AlPS3Se [P1] | r2SCAN | unit cell volume 143.1 Å³ | number of formula units Z 1 | volume per atom 23.85 Å³